Computed values

1. La1 Lu1 Te3 (space group P4/mmm): r²SCAN+rVV10 cell volume V 164.1 Å³, number of atoms in the cell 5
2. Hf2 N2 S1 (space group P-3m1): hybrid DFT (HSE06) cell volume V (5 atoms) 71.10 Å³
3. Cu3 Ti1 Zn1 (space group Pnma): DFT (r2SCAN) cell volume V (Z = 4) 254.8 Å³, volume per atom 12.74 Å³
4. MgInSnSb (space group P4mm): TM cell volume V (4 atoms) 97.74 Å³
5. Cu1 Hf1 S4 W1 (space group Imm2): DFT (r2SCAN) cell volume V (Z = 4) 517.7 Å³, volume per atom 18.49 Å³
6. Ga2AsSb (space group C2/m): DFT (r2SCAN) cell volume V 169.9 Å³, number of atoms in the cell 8
7. C1 Ge3 Si4 (space group I-42m): DFT (r2SCAN) cell volume V 286.1 Å³, number of formula units Z 2, volume per atom 17.88 Å³
8. Nb1 Sc1 Si2 (space group Pmn2<sub>1</sub>): DFT (PBE) cell volume V 132.5 Å³, number of formula units Z 2